Calculations on NaCdIrH6 in F-43m with LDA yield a minimum optical phonon frequency ω$_{min}$ at the Γ point (imaginary modes negative) of 74.50 cm-1.
With PBEsol, we obtain for ordered Mg$_{0.5}$Zn$_{0.5}$O in P$\bar{6}$m2 (uniaxial [1$\bar{1}$00] strain of +0.8%) a minimum optical phonon frequency ω$_{min}$ at the Γ point (imaginary modes negative) of 196.6 cm-1, an orientation-averaged phonon thermal conductivity at room temperature of 25.62 W m⁻¹ K⁻¹, a lattice thermal conductivity κ$_⊥$ (normal to c) at room temperature of 22.01 W m⁻¹ K⁻¹, a c-axis lattice thermal conductivity at room temperature of 32.84 W m⁻¹ K⁻¹ and an isotropic average of the lattice thermal conductivity tensor at room temperature in the absence of isotopic disorder of 26.60 W m⁻¹ K⁻¹.
With PET-OMAD-S (machine-learned potential), we obtain for K$_2$MgSnTe$_4$ in I$\bar{4}$2m a minimum optical phonon frequency ω$_{min}$ at the Γ point (imaginary modes negative) of 48.44 cm-1.
Calculations on BaRh$_2$GaAs in I4mm (+1% (100) biaxial strain) with SevenNet-0 (machine-learned potential) yield a minimum optical phonon frequency ω$_{min}$ at the Γ point (imaginary modes negative) of 56.47 cm-1.
Calculations on ZrTiPtSe$_6$ in P3m1 with r2SCAN+D3(BJ) yield a minimum optical phonon frequency ω$_{min}$ at the Γ point (imaginary modes negative) of 23.20 cm-1.
With PBEsol, we obtain for CsCdAs in P4/nmm a minimum optical phonon frequency ω$_{min}$ at the Γ point (imaginary modes negative) of 49.67 cm-1.
With PBEsol, we obtain for BaCu$_3$O$_4$ in Cmmm ([001] axis strained by +4.5%, remaining dimensions unchanged) a minimum optical phonon frequency ω$_{min}$ at the Γ point (imaginary modes negative) of 91.63 cm-1.
With Stillinger-Weber (force field), we obtain for ordered Cd$_{0.5}$Hg$_{0.5}$S in I$\bar{4}$2d (+1.5% biaxial strain in (100), no Poisson relaxation) a minimum optical phonon frequency ω$_{min}$ at the Γ point (imaginary modes negative) of 87.81 cm-1.
With PET-OMat-S (machine-learned potential), we obtain for CaZn2Al2 in P4/nmm a minimum optical phonon frequency ω$_{min}$ at the Γ point (imaginary modes negative) of 66.16 cm-1.
With vdW-DF3-opt1, we obtain for Cr$_2$In in I4/mmm a minimum optical phonon frequency ω$_{min}$ at the Γ point (imaginary modes negative) of 160.1 cm-1.
Calculations on Hf$_2$AlN$_3$ in Immm (same cell size and shape as Hf$_2$ZrN$_3$) with r2SCAN yield a minimum optical phonon frequency ω$_{min}$ at the Γ point (imaginary modes negative) of -100.3 cm-1.
Calculations on CdIn$_2$GeAs$_4$ in I$\bar{4}$2m with r2SCAN yield a minimum optical phonon frequency ω$_{min}$ at the Γ point (imaginary modes negative) of 50.21 cm-1, an orientation-averaged phonon thermal conductivity at room temperature of 10.17 W m⁻¹ K⁻¹, a lattice thermal conductivity κ$_⊥$ (normal to c) at room temperature of 10.29 W m⁻¹ K⁻¹, a c-axis lattice thermal conductivity at room temperature of 9.929 W m⁻¹ K⁻¹ and an isotropic average of the lattice thermal conductivity tensor at room temperature in the absence of isotopic disorder of 10.27 W m⁻¹ K⁻¹.
Calculations on Sn$_4$O in Pm$\bar{3}$m with HSE06 yield a minimum optical phonon frequency ω$_{min}$ at the Γ point (imaginary modes negative) of -208.8 cm-1.
Calculations on LaLuO3 in Imma with PBEsol yield a minimum optical phonon frequency ω$_{min}$ at the Γ point (imaginary modes negative) of -60.42 cm-1.
With PBEsol, we obtain for Heusler InLaAg$_2$ a minimum optical phonon frequency ω$_{min}$ at the Γ point (imaginary modes negative) of 80.03 cm-1.
With SevenNet-l3i5 (machine-learned potential), we obtain for Zr$_2$CSb in P6$_3$/mmc a minimum optical phonon frequency ω$_{min}$ at the Γ point (imaginary modes negative) of 49.93 cm-1.